DFT results

In2GeSe (I-42d) by HSE06+SOC => undoped electrical conductivity over relaxation time along the a axis at room temperature 0.00033 ×10¹⁸ per Ω m s, undoped electrical conductivity over relaxation time along the a axis at 600 K 0.068 ×10¹⁸ per Ω m s, undoped electrical conductivity over relaxation time along the a axis at 900 K 0.47 ×10¹⁸ per Ω m s, relaxation-time-normalized electrical conductivity of the undoped crystal parallel to the c axis at room temperature 0.00033 ×10¹⁸ per Ω m s, relaxation-time-normalized electrical conductivity of the undoped crystal parallel to the c axis at 600 K 0.067 ×10¹⁸ per Ω m s, relaxation-time-normalized electrical conductivity of the undoped crystal parallel to the c axis at 900 K 0.46 ×10¹⁸ per Ω m s
CsSc3(SeO3)2F6 (P-3m1) by r²SCAN => average Cs Bader charge 0.92 e, average Sc Bader charge 2.23 e, average Se Bader charge 2.10 e, average O Bader charge -1.18 e, average F Bader charge -0.79 e
Heusler ScNi2In by r2SCAN+rVV10 => V/N 14.9 Å^3/atom
Ag2MgSiSe4 (I-42m) by r²SCAN => r2SCAN-calculated ε_inf 6.26